DFT results

1. monoclinic TaMgCa2O6 (space group P21/c): r2SCAN meta-GGA 46 component of the elastic stiffness tensor in Voigt notation 0.4 GPa
2. rhombohedral AlIn2FeO6 (space group R3): r2SCAN+U and HSE06 15 component of the elastic stiffness tensor in Voigt notation 5.4 GPa